{"compound": "rhombohedral Sr2Ti7O16", "space_group": "R-3, no. 148", "method": "r²SCAN", "mean Sr on-site force constant [N/m]": 162, "mean Ti on-site force constant [N/m]": 302, "mean O on-site force constant [N/m]": 211}
{"compound": "CoC34O4", "space_group": "R-3m", "method": "r2SCAN+rVV10 shifted to the HSE06 gap", "calculated absorption threshold measured from the band-gap energy [eV]": 0.18, "photon energy at which the direct absorption coefficient reaches 10 μm⁻¹ [eV]": 3.07, "absorption coefficient at 589 nm from direct transitions [per μm]": 3.8, "ideal solar conversion efficiency of a 0.5 micron thick PV cell without phonon-assisted absorption [%]": 19.6}
{"compound": "monoclinic Sc4Mg5In", "space_group": "C2/m, no. 12", "method": "r²SCAN", "density of states at the Fermi level [per eV per atom]": 0.67}
{"compound": "orthorhombic LaNpN3", "space_group": "Imma, no. 74", "method": "r²SCAN", "5d orbital population per La atom (occupied states)": 1.3, "occupied La 5d band center relative to the valence band maximum [eV]": -2.68, "4f orbital population per La atom (occupied states)": 0.2, "occupied La 4f band center relative to the valence band maximum [eV]": -1.88, "6d orbital population per Np atom (occupied states)": 1.9, "occupied Np 6d band center relative to the valence band maximum [eV]": -3.40}
{"compound": "monoclinic Mg2Te2O7", "space_group": "Cm, no. 8", "system": "point defect V_{Te}", "method": "DD-RSH-CAM", "trap level Et − Ev (2+/+) [eV]": 0.37, "trap depth Ec − Et (2+/+) [eV]": 5.78, "trap level Et − Ev (+/−) [eV]": 3.05, "trap depth Ec − Et (+/−) [eV]": 3.11, "trap level Et − Ev (−/2−) [eV]": 3.70, "trap depth Ec − Et (−/2−) [eV]": 2.45}
{"compound": "orthorhombic AgSnTlS3", "space_group": "Cmcm, no. 63", "system": "+1.6% (001) biaxial strain", "method": "MS-B86bl", "remark": "doubtful", "imaginary refractive index (589 nm)": 0.616}
{"compound": "cubic Ra2UHfO6", "space_group": "Fm-3m, no. 225", "method": "HSE06", "calculated smallest direct band-gap energy Eg,dir [eV]": 2.67}
{"compound": "cubic Sc3ZnC", "space_group": "Pm-3m, no. 221", "method": "r²SCAN", "maximum atomic magnetic moment μ_max [μB]": 0.15, "spontaneous magnetization [T]": 0.11, "absolute DOS spin polarization at EF [%]": 52, "lowest energy among non-FM spin configurations, referenced to FM [meV per magnetic atom]": 12}